Calculated properties

According to PBEsol, Zr3Ti3Ir2 [R32] has a volume of the unit cell (hexagonal axes) of 412.8 Å³ and a number of atoms in the cell of 24.

At the r²SCAN level, Hf3Ni2Si3 [Cmcm] shows a unit-cell volume of 481.9 Å³ and a number of atoms in the cell of 32.

According to PBEsol, Fe2Cu4InGa [P4/mmm] has a volume of the unit cell (8 atoms) of 102.8 Å³.

According to r²SCAN+rVV10, C30H25BBr3N6Tl [R3] has a cell volume V (hexagonal axes) of 2196 Å³ and a number of atoms in the cell of 198.

According to r²SCAN, Hf2PdCu3Al2 [P3m1] has a unit cell volume (8 atoms) of 123.8 Å³.

According to r²SCAN, InGaV2O8 [C2/m] has a unit cell volume of 300.6 Å³ and a number of formula units Z of 2.

According to r²SCAN, Zn2VReO8 [C2] has a conventional cell volume (24 atoms) of 484.3 Å³ and a volume per atom of 20.18 Å³.

At the r²SCAN+D3(BJ) level, Al3InSb4 [P-43m] shows a cell volume (8 atoms) of 243.1 Å³.

At the r²SCAN level, EuFe4Al8 [I4/mmm] shows a cell volume V (26 atoms) of 388.2 Å³.

According to optB88-vdW, Pd4Se3S5 [P3m1] has a conventional cell volume of 231.7 Å³ and a number of formula units Z of 1.

According to GFN1-xTB (tight binding), IrCo3Si8 [Cmmm] has a cell volume (Z = 2) of 344.9 Å³.

At the PBEsol level, TiMoAlC [P63mc] shows a unit cell volume of 105.4 Å³ and a number of formula units Z of 2.